Computed values

Task: estimate the r2SCAN+U result for K3CuNi2F9 (potassium copper nickel fluoride) (C2/m, No. 12).
Answer: energy offset ΔE to the next same-spin valence band 0.46 eV

Q: What does r2SCAN+U+rVV10 give for NaMnInCl4 (sodium manganese indium chloride) (P21/m, No. 11)?
A: The energy offset ΔE to the next same-spin valence band is 0.00 eV.

Task: estimate the r2SCAN+U result for FeO6SbZr (P312, No. 149).
Answer: energy offset ΔE to the next same-spin valence band 0.18 eV

Task: estimate the r2SCAN meta-GGA result for Na2Cr3NbSe8 (sodium chromium niobium selenide) (P2/m, No. 10).
Answer: energy offset ΔE to the next same-spin valence band 0.00 eV

Task: estimate the r2SCAN+U+rVV10 result for MnNpI6 (manganese neptunium iodide) (P-31m, No. 162).
Answer: energy offset ΔE to the next same-spin valence band 0.00 eV

Task: estimate the r2SCAN+U result for K3TiV2O8 (potassium titanium vanadium oxide) (C2/m, No. 12).
Answer: energy offset ΔE to the next same-spin valence band 2.50 eV

Task: estimate the r2SCAN meta-GGA result for ordered K1.5Li0.5PuO3 (C2/m, No. 12).
Answer: energy offset ΔE to the next same-spin valence band 0.00 eV

Task: estimate the r2SCAN+U result for LiVMoO4Cl (P21/m).
Answer: energy offset ΔE to the next same-spin valence band 0.01 eV

Task: estimate the r2SCAN+rVV10 result for Cl2CuI2Rb2 (Cmce, No. 64).
Answer: energy offset ΔE to the next same-spin valence band 0.00 eV

Task: estimate the r2SCAN+U result for Ca2TiMoO6 (calcium titanium molybdenum oxide) (P21/c, No. 14).
Answer: energy offset ΔE to the next same-spin valence band 0.00 eV

Task: estimate the r2SCAN+U result for CaBiFeO5 (calcium bismuth iron oxide) (P21/c, No. 14).
Answer: energy offset ΔE to the next same-spin valence band 0.24 eV

Q: What does r2SCAN meta-GGA give for Cu2MnTe2 (copper manganese telluride) (F-43m, No. 216)?
A: The energy offset ΔE to the next same-spin valence band is 0.00 eV.

Q: What does r2SCAN+U give for ZnMo8O10 (zinc molybdenum oxide) (I41, No. 80)?
A: The energy offset ΔE to the next same-spin valence band is 0.00 eV.

Task: estimate the r2SCAN meta-GGA result for NaNiH3 (sodium nickel hydride) (Pm-3m, No. 221).
Answer: energy offset ΔE to the next same-spin valence band 0.00 eV

Task: estimate the r2SCAN+U result for PbFeNpO6 (lead iron neptunium oxide) (P-31c, No. 163).
Answer: energy offset ΔE to the next same-spin valence band 0.00 eV

Q: What does r2SCAN+rVV10 give for Cs3PdO2 (cesium palladium oxide) (Pnnm, No. 58)?
A: The energy offset ΔE to the next same-spin valence band is 0.00 eV.